Simulation summary

| formula | functional | remark | calculated bandgap without tail states [eV] |
|---|---|---|---|
| a-Se$_{0.481}$Te$_{0.259}$Si$_{0.19}$As$_{0.07}$ | HSE06 | a learned potential made the glass | 2.040 |
| amorphous Ge36Se64 | HSE06 | a learned potential made the glass | 2.185 |